Simulation summary

Zr4PdGa (I422, #97) by r²SCAN => interband imaginary permittivity ε″ at 3 eV 12, interband imaginary permittivity ε″ at 5 eV 9.3
CuHfSnS3 (Pmma, #51) by r²SCAN+rVV10 => interband imaginary permittivity ε″ at 0.5 eV 0.72, interband imaginary permittivity ε″ at 0.75 eV 0.62, interband imaginary permittivity ε″ at 1 eV 2.2, interband imaginary permittivity ε″ at 1.25 eV 3.4, interband imaginary permittivity ε″ at 1.5 eV 5.3, interband imaginary permittivity ε″ at 2 eV 5.5
Mg5PdAu2In2 (P4/mbm) by r²SCAN => interband imaginary permittivity ε″ at 0.5 eV 164, interband imaginary permittivity ε″ at 0.75 eV 97, interband imaginary permittivity ε″ at 1 eV 52, interband imaginary permittivity ε″ at 1.25 eV 34, interband imaginary permittivity ε″ at 1.5 eV 26, interband imaginary permittivity ε″ at 2 eV 14
Sc2MgRh4Ga (R-3m, #166) by r²SCAN => interband imaginary permittivity ε″ at 3 eV 9.4, interband imaginary permittivity ε″ at 5 eV 12
half-Heusler HfIrBi by r²SCAN => interband imaginary permittivity ε″ at 0.5 eV 5.2, interband imaginary permittivity ε″ at 0.75 eV 4.9, interband imaginary permittivity ε″ at 1 eV 5.0, interband imaginary permittivity ε″ at 1.25 eV 5.2, interband imaginary permittivity ε″ at 1.5 eV 5.6, interband imaginary permittivity ε″ at 2 eV 8.6
Ca2Zn4Ga3Al (P-4m2, #115) by r²SCAN => interband imaginary permittivity ε″ at 0.5 eV 30, interband imaginary permittivity ε″ at 0.75 eV 23, interband imaginary permittivity ε″ at 1 eV 15, interband imaginary permittivity ε″ at 1.25 eV 11, interband imaginary permittivity ε″ at 1.5 eV 12, interband imaginary permittivity ε″ at 2 eV 22
TaPdZn2 (P4/mmm, #123) by r²SCAN => interband imaginary permittivity ε″ at 0.5 eV 34, interband imaginary permittivity ε″ at 0.75 eV 40, interband imaginary permittivity ε″ at 1 eV 36, interband imaginary permittivity ε″ at 1.25 eV 36, interband imaginary permittivity ε″ at 1.5 eV 28, interband imaginary permittivity ε″ at 2 eV 12
YFe5 (F-43m) by r²SCAN => interband imaginary permittivity ε″ at 3 eV 14, interband imaginary permittivity ε″ at 5 eV 6.5
Dy3Ni6Ga2 (Im-3m, #229) by r²SCAN => interband imaginary permittivity ε″ at 0.5 eV 96, interband imaginary permittivity ε″ at 0.75 eV 65, interband imaginary permittivity ε″ at 1 eV 35, interband imaginary permittivity ε″ at 1.25 eV 26, interband imaginary permittivity ε″ at 1.5 eV 29, interband imaginary permittivity ε″ at 2 eV 25
MgPt6B3 (Cm, #8) by r²SCAN => interband imaginary permittivity ε″ at 0.5 eV 57, interband imaginary permittivity ε″ at 0.75 eV 56, interband imaginary permittivity ε″ at 1 eV 53, interband imaginary permittivity ε″ at 1.25 eV 45, interband imaginary permittivity ε″ at 1.5 eV 37, interband imaginary permittivity ε″ at 2 eV 23
CaLa4Y3Se8 (R-3m, #166) by r²SCAN+rVV10 => interband imaginary permittivity ε″ at 0.5 eV 28, interband imaginary permittivity ε″ at 0.75 eV 6.9, interband imaginary permittivity ε″ at 1 eV 3.1, interband imaginary permittivity ε″ at 1.25 eV 2.1, interband imaginary permittivity ε″ at 1.5 eV 1.7, interband imaginary permittivity ε″ at 2 eV 3.0
CaScIn2 (P4/mmm, #123) by r²SCAN => interband imaginary permittivity ε″ at 0.5 eV 41, interband imaginary permittivity ε″ at 0.75 eV 35, interband imaginary permittivity ε″ at 1 eV 24, interband imaginary permittivity ε″ at 1.25 eV 18, interband imaginary permittivity ε″ at 1.5 eV 15, interband imaginary permittivity ε″ at 2 eV 20
Au4In2SnSb (Fmmm, #69) by r²SCAN => interband imaginary permittivity ε″ at 3 eV 5.8, interband imaginary permittivity ε″ at 5 eV 3.3
CoRhPd (Cmcm, #63) by r²SCAN => interband imaginary permittivity ε″ at 0.5 eV 62, interband imaginary permittivity ε″ at 0.75 eV 54, interband imaginary permittivity ε″ at 1 eV 50, interband imaginary permittivity ε″ at 1.25 eV 55, interband imaginary permittivity ε″ at 1.5 eV 49, interband imaginary permittivity ε″ at 2 eV 33
ThCr2Si2-type SmCo2P2 by r²SCAN => interband imaginary permittivity ε″ at 3 eV 10, interband imaginary permittivity ε″ at 5 eV 9.7
ZrPd6Au2 (P42/mnm, #136) by r²SCAN => interband imaginary permittivity ε″ at 0.5 eV 51, interband imaginary permittivity ε″ at 0.75 eV 31, interband imaginary permittivity ε″ at 1 eV 26, interband imaginary permittivity ε″ at 1.25 eV 26, interband imaginary permittivity ε″ at 1.5 eV 27, interband imaginary permittivity ε″ at 2 eV 23
Mg3AgAu (Pm-3m) by r²SCAN => interband imaginary permittivity ε″ at 3 eV 4.8, interband imaginary permittivity ε″ at 5 eV 2.5
Ba2Pd6AgGe (C2/m) by r²SCAN => interband imaginary permittivity ε″ at 3 eV 11, interband imaginary permittivity ε″ at 5 eV 4.2
PtAu (R-3m, #166) by r²SCAN => interband imaginary permittivity ε″ at 3 eV 9.7, interband imaginary permittivity ε″ at 5 eV 5.5
Sc2AsSe (R-3m) by r²SCAN => interband imaginary permittivity ε″ at 0.5 eV 1.0, interband imaginary permittivity ε″ at 0.75 eV 8.4, interband imaginary permittivity ε″ at 1 eV 3.3, interband imaginary permittivity ε″ at 1.25 eV 2.1, interband imaginary permittivity ε″ at 1.5 eV 2.3, interband imaginary permittivity ε″ at 2 eV 4.9
TaRh9Sn2 (P4/mmm, #123) by r²SCAN => interband imaginary permittivity ε″ at 0.5 eV 76, interband imaginary permittivity ε″ at 0.75 eV 57, interband imaginary permittivity ε″ at 1 eV 49, interband imaginary permittivity ε″ at 1.25 eV 42, interband imaginary permittivity ε″ at 1.5 eV 40, interband imaginary permittivity ε″ at 2 eV 33
FeNiRhGa (F-43m, #216) by r²SCAN => interband imaginary permittivity ε″ at 3 eV 17, interband imaginary permittivity ε″ at 5 eV 7.0
TiAu2Zn6 (C2/m) by r²SCAN => interband imaginary permittivity ε″ at 3 eV 19, interband imaginary permittivity ε″ at 5 eV 4.0
Sr2MgAg2 (C2/m, #12) by r²SCAN => interband imaginary permittivity ε″ at 3 eV 2.9, interband imaginary permittivity ε″ at 5 eV 2.3
Sr2YPd4Ga3 (P-4m2, #115) by r²SCAN => interband imaginary permittivity ε″ at 0.5 eV 79, interband imaginary permittivity ε″ at 0.75 eV 44, interband imaginary permittivity ε″ at 1 eV 27, interband imaginary permittivity ε″ at 1.25 eV 25, interband imaginary permittivity ε″ at 1.5 eV 22, interband imaginary permittivity ε″ at 2 eV 11
Sc3ZrZn2 (P4/mmm, #123) by r²SCAN => interband imaginary permittivity ε″ at 3 eV 12, interband imaginary permittivity ε″ at 5 eV 5.3
PrPt5 (P6/mmm, #191) by r²SCAN => interband imaginary permittivity ε″ at 3 eV 15, interband imaginary permittivity ε″ at 5 eV 7.2
Ti4Ru5In (P4/mmm, #123) by r²SCAN => interband imaginary permittivity ε″ at 3 eV 26, interband imaginary permittivity ε″ at 5 eV 14
MgAu5 (P-62m, #189) by r²SCAN => interband imaginary permittivity ε″ at 0.5 eV 114, interband imaginary permittivity ε″ at 0.75 eV 37, interband imaginary permittivity ε″ at 1 eV 22, interband imaginary permittivity ε″ at 1.25 eV 19, interband imaginary permittivity ε″ at 1.5 eV 16, interband imaginary permittivity ε″ at 2 eV 5.9
Sc4CuAl3 (P4/mmm) by r²SCAN => interband imaginary permittivity ε″ at 3 eV 12, interband imaginary permittivity ε″ at 5 eV 8.2
CaYGa4 (I-4m2) by r²SCAN => interband imaginary permittivity ε″ at 0.5 eV 30, interband imaginary permittivity ε″ at 0.75 eV 15, interband imaginary permittivity ε″ at 1 eV 15, interband imaginary permittivity ε″ at 1.25 eV 15, interband imaginary permittivity ε″ at 1.5 eV 14, interband imaginary permittivity ε″ at 2 eV 14
Sc4GeSbTe2 (P2/m) by r²SCAN => interband imaginary permittivity ε″ at 3 eV 11, interband imaginary permittivity ε″ at 5 eV 7.5